- defect chalcopyrite CdAl2Te4 (I-4, no. 82), native tellurium interstitial, in the growth that favours it most: r2SCAN+rVV10 with HSE06 band edges (remark: further charges may be stable) formation energy with Fermi level at valence band top (charge -2) 6.44 eV
- MgZr5Co6 (Immm): r²SCAN volume 16.1 Å³/atom
- Ca2 O3 Pd1 (Immm, no. 71), neutral oxygen-site vacancy, O-rich: r²SCAN defect formation energy 2.64 eV
- Cd3Al2Si3O12 garnet: HSE computed least direct gap 5.07 eV, computed band gap with spin-orbit coupling 4.96 eV
- Li2 O3 Ta1 (C2/m, no. 12), neutral lithium-site vacancy (site 3 of 3), 36-atom cell, from the pure elements: MACE-MPA-0 (machine-learned potential) defect formation energy 0.95 eV
- La3Y2Se6 (R-3m): r2SCAN+rVV10 reflectance (450 nm) 19 %, reflectance (550 nm) 18 %, reflectance (633 nm) 13 %, reflectance (650 nm) 12 %
- Ba2 Mg1 Te5 Y1 (Cmc21, no. 36): r2SCAN+rVV10 band centre from the Fermi level (filled shells, Te 5p) -1.43 eV
- Sc4Zn3In (R-3m): r²SCAN colour CIELAB (L*) 76, colour CIELAB (a*) 2, colour CIELAB (b*) 3, colour CIELAB (C*) 4
- A15 Mo3Ge (Pm-3n): r²SCAN volume 15.0 Å³/atom
- Au2 Ba3 Sn2 (C2/m, no. 12): r²SCAN mean Bader basin volume (Ba) 30.3 Å³, mean Bader basin volume (Au) 32.6 Å³, mean Bader basin volume (Sn) 44.2 Å³
- H8 N2 O13 P4 Ti1 (P-1, no. 2): r2SCAN+rVV10 shifted to the HSE06 gap refractive index at 589 nm (at 48° from b) 1.65, refractive index at 589 nm (at 42° from c) 1.67, refractive index at 589 nm (at 32° from a) 1.71
- Li1 Nb1 O3 (R3m, no. 160): r²SCAN nearest neighbours (Nb–O) 1.86 Å, nearest neighbours (Li–O) 2.01 Å
- Al1 Ca2 O4 (I4/mmm, no. 139): r²SCAN log moment slope with log volume 0.19, hydrostatic bulk modulus 142 GPa
- Fr3 I1 O1 (10-10) surface (P63/mmc, no. 194), 14.1 Å film: GGA-PBEsol surface ionization energy 3.44 eV
- Ge3 Ru4 V1 (I4/mmm, no. 139): r2SCAN+rVV10 density of states within about 0.4 eV of the Fermi level 0.365 states/eV per atom, spin polarisation near the Fermi level 56.07 %, largest spin moment on one atom 0.940 μB
- Sr5Pt2Ag (I4/mcm): r²SCAN absorption of a small sphere in water (400 to 700 nm) 36 μm²/μm³, absorption of a small sphere in water (700 to 1350 nm) 7.5 μm²/μm³
- Al18 Mg3 Ti2 (Fd-3m, no. 227): r²SCAN (remark: without LO-TO splitting) top optical phonon 448 cm-1
- Am1 Pd2 (Fd-3m, no. 227): r²SCAN plasma frequency 2.75 eV, rms Fermi velocity 3.06 ×10⁵ m/s, resistivity times mean free path 23.3 ×10⁻¹⁶ Ω m², spin polarisation of current 20 %
- F6 Ge1 Hg3 Se2 (P-3m1, no. 164): r2SCAN+rVV10 nearest neighbours (Ge–F) 1.80 Å, nearest neighbours (Hg–Se) 2.48 Å
- La1 Mg9 Y2 (R-3m, no. 166): r²SCAN states at the Fermi level 0.80 per eV per atom
- Co2 Fe9 Pd1 (P4/mmm, no. 123): GGA-PBEsol density of states within about 0.4 eV of the Fermi level 0.818 states/eV per atom, spin polarisation near the Fermi level -22.67 %, largest spin moment on one atom 2.655 μB
- C5H8O7P2S2 (C2/c, no. 15): r2SCAN+rVV10 nearest neighbours (H–O) 1.02 Å, nearest neighbours (C–H) 1.09 Å, nearest neighbours (C–O) 1.21 Å, nearest neighbours (C–C) 1.35 Å, nearest neighbours (P–O) 1.51 Å, nearest neighbours (C–S) 1.74 Å
- V(SeO3)2 (P21/c): r2SCAN+U gap slope with pressure 46.4 meV/GPa, computed gap slope with log volume -1.27 eV, computed least direct gap slope with log volume -1.62 eV, log moment slope with log volume 0.10, hydrostatic bulk modulus 27.4 GPa
- CaSnSiO5 (C2/c): PBE+D3 (remark: of the electrons alone, at long wavelengths) refractive index 1.86, birefringence 0.0514; vs experimental value: refractive index = 1.784 (malayaite, at 589 nm, single value given for biaxial mineral)
- Ga2S3 (Imm2), Mg on Ga's site, in the growth that favours it most: r2SCAN with HSE06 band edges formation energy with Fermi level at valence band top (charge +1) 0.57 eV, formation energy with Fermi level at valence band top (charge 0) 0.75 eV, formation energy with Fermi level at valence band top (charge -1) 1.58 eV
- Ba2 La3 Sn4 (P21/c, no. 14): r²SCAN shear modulus 25.5 GPa, Young's modulus 63.5 GPa, Poisson ratio 0.25, density 5.89 g/cm³, hydrostatic bulk modulus 41.8 GPa, universal anisotropy index 0.22
- CaTi2O4-type MgAl2O4, aluminum-site vacancy: HSE transition level above valence band (-2/-3) 1.97 eV, transition level below conduction band (-2/-3) 5.15 eV
- F9 O2 Rb1 Re2 (P2/c, no. 13): r2SCAN+rVV10 field gradient Vzz (Rb) 0.40 ×10²¹ V/m², field gradient's asymmetry (Rb) 0.77, quadrupole coupling size (Rb) 1.30 MHz, highest NQR line (Rb) 0.709 MHz, field gradient Vzz (Re) 37.1 ×10²¹ V/m², field gradient's asymmetry (Re) 0.10
- Ga1 La1 Mg1 Sc1 (F-43m, no. 216): r²SCAN plasma frequency 2.79 eV, rms Fermi velocity 3.23 ×10⁵ m/s, resistivity times mean free path 22.0 ×10⁻¹⁶ Ω m²
- Bi1 O4 Sc1 (Cmmm, no. 65): r²SCAN density 6.83 g/cm³, energy above competing phases 24 meV/atom, cohesive energy 5.06 eV/atom
- Ge3 Ti4 V1 (P-31m, no. 162): r²SCAN volume 15.5 Å³/atom
- ZnPt2O6 (P-31m): HSE sizes of the largest moments within atomic spheres (O) 0.24 μB, sizes of the largest moments within atomic spheres (Pt) 0.21 μB